DFT results

## Cs4RhO5 (space group I4)
r2SCAN shifted to the HSE06 gap results
n(E ⊥ c) at 589 nm: 2.69
refractive index n in the crystallographic c direction at λ = 589 nm: 2.07

## sodium scandium tin chloride (NaScSn2Cl8) (space group P2/m)
r2SCAN+rVV10 shifted to the HSE06 gap results
refractive index along the b axis at 589 nm: 2.03
index of refraction at 6° to the a-axis for a wavelength of 589 nm: 2.05
RI at 589 nm (close to the ab-plane normal): 2.08

## Cu2HfTe2S (space group C2/m)
r2SCAN shifted to the HSE06 gap results
refractive index along the b axis at 589 nm: 2.89
index of refraction at 40° to the a-axis for a wavelength of 589 nm: 3.33
principal refractive index at 589 nm (axis inclined 26° to c): 3.71

## yttrium neptunium plutonium oxide (Y2NpPuO8) (space group Pmmm)
r2SCAN shifted to the HSE06 gap results
a-axis refractive index at 589 nm: 4.49
refractive index along the b axis at 589 nm: 2.46
refractive index n in the crystallographic c direction at λ = 589 nm: 4.57

## potassium actinium neptunium sulfide (K4Ac3NpS8) (space group R-3m)
r2SCAN+rVV10 shifted to the HSE06 gap results
n(E ⊥ c) at 589 nm: 2.30
refractive index n in the crystallographic c direction at λ = 589 nm: 2.07

## Ba2AmS6 (space group P42/nmc)
r2SCAN+rVV10 shifted to the HSE06 gap results
n(E ⊥ c) at 589 nm: 1.40
refractive index n in the crystallographic c direction at λ = 589 nm: 2.09

## Na2MgNpS4 (space group P2/m)
r2SCAN shifted to the HSE06 gap results
principal refractive index at 589 nm (axis inclined 35° to c): 2.19
refractive index along the b axis at 589 nm: 2.34
index of refraction at 17° to the a-axis for a wavelength of 589 nm: 2.40

## KZnAsSe3 (space group P21/m)
r2SCAN+rVV10 shifted to the HSE06 gap results
principal refractive index at 589 nm (axis inclined 4° to c): 2.77
index of refraction at 589 nm approximately perpendicular to the bc-plane: 3.51
refractive index along the b axis at 589 nm: 4.03

## tantalum nitride (TaN) (space group I41md)
r2SCAN shifted to the HSE06 gap results
n(E ⊥ c) at 589 nm: 5.34
refractive index n in the crystallographic c direction at λ = 589 nm: 4.97
experimental value: TaN (phase not stated): refractive index 3.538 (film, at 488 nm)

## PbTcO4Cl (space group Pmn21)
r2SCAN shifted to the HSE06 gap results
a-axis refractive index at 589 nm: 2.34
refractive index along the b axis at 589 nm: 2.35
refractive index n in the crystallographic c direction at λ = 589 nm: 2.29

## uranophane (CaU2Si2O10(OH)2·5H2O) (space group P21)
r2SCAN shifted to the HSE06 gap results
index of refraction at 4° to the a-axis for a wavelength of 589 nm: 1.69
refractive index along the b axis at 589 nm: 1.70
RI at 589 nm (close to the ab-plane normal): 1.75

## sodium nickel zirconium sulfide (Na2Ni2ZrS4) (space group P-1)
r2SCAN shifted to the HSE06 gap results
principal refractive index at 589 nm (axis inclined 43° to c): 2.66
index of refraction at 32° to the a-axis for a wavelength of 589 nm: 2.83
refractive index at 589 nm for light polarized at 38° to b: 3.75

## lithium gallium iridium oxide (Li4GaIrO6) (space group C2)
r2SCAN shifted to the HSE06 gap results
refractive index along the b axis at 589 nm: 0.18
a-axis refractive index at 589 nm: 0.46
index of refraction at 589 nm for light polarized perpendicular to the ab-plane: 2.57

## KAg3Te2 (space group C2/m)
r2SCAN+rVV10 shifted to the HSE06 gap results
refractive index along the b axis at 589 nm: 3.01
index of refraction at 35° to the a-axis for a wavelength of 589 nm: 3.13
principal refractive index at 589 nm (axis inclined 11° to c): 3.55

## rubidium thallium bromide (RbTl4Br5) (space group Immm)
r2SCAN+rVV10 shifted to the HSE06 gap results
a-axis refractive index at 589 nm: 2.17
refractive index along the b axis at 589 nm: 2.19
refractive index n in the crystallographic c direction at λ = 589 nm: 2.17

## Ca2ZrSe4 (space group Pbam)
r2SCAN+rVV10 shifted to the HSE06 gap results
a-axis refractive index at 589 nm: 2.96
refractive index along the b axis at 589 nm: 2.94
refractive index n in the crystallographic c direction at λ = 589 nm: 3.64